r2SCAN+rVV10 gives MoHfS3Te in P3m1 a cell volume of 129.7 Å³, a number of atoms in the cell of 6 and a volume per atom of 21.62 Å³.
PBEsol gives WPt2Si3 in Pmc21 a unit cell volume (12 atoms) of 175.6 Å³.
PET-OMat-S (machine-learned potential) predicts that cubic NbSrO3 has a cell volume (Z = 1) of 68.38 Å³ and a volume per atom of 13.68 Å³.
Stillinger-Weber (force field) gives Cd6S5Se in R3m a unit-cell volume (hexagonal axes, 36 atoms) of 910.5 Å³ and a volume per atom of 25.29 Å³.
r2SCAN+rVV10 gives HgZnSe2 (mercury zinc selenide) in R3m a unit-cell volume (hexagonal axes) of 613.6 Å³, a number of atoms in the cell of 24 and a volume per atom of 25.57 Å³.
optB88-vdW gives WMoPt2 in Pmmm a unit-cell volume of 62.21 Å³ and a number of formula units Z of 1.
MACE-MPA-0 (machine-learned potential) gives ScNbCoZn in P4mm a unit cell volume of 63.77 Å³ and a number of atoms in the cell of 4.
HSE06 gives Cu2InGaSe4 (copper indium gallium selenide) in I-4 a volume of the unit cell of 376.0 Å³, a number of formula units Z of 2 and a volume per atom of 23.50 Å³.
PBEsol predicts that MnFeB2 (manganese iron boride) in I41md has a unit-cell volume of 127.2 Å³, a number of atoms in the cell of 16 and a volume per atom of 7.950 Å³.
r2SCAN predicts that Ti2CrPd in P4/mmm has a unit cell volume of 58.80 Å³ and a number of atoms in the cell of 4.
PBEsol predicts that the Pd-Cu-Sn compound PdCuSn8 in C222 has a cell volume V (Z = 2) of 468.5 Å³.
r2SCAN predicts that CdGaBiTe in R3m has a unit-cell volume (hexagonal axes, Z = 3) of 403.0 Å³.
PBE gives BiRbGeS4 in P21/c a unit cell volume of 818.2 Å³ and a number of formula units Z of 4.
PET-OMAD-S (machine-learned potential) predicts that Sc2Se2Te in Immm has a unit cell volume of 257.4 Å³, a number of atoms in the cell of 10 and a volume per atom of 25.74 Å³.
r2SCAN gives Lu2MoO6 in I41/acd a volume of the conventional unit cell (Z = 8) of 882.0 Å³.
LDA predicts that Zn3MgO2S2 in Pmm2 has a volume of the conventional unit cell of 102.9 Å³ and a number of formula units Z of 1.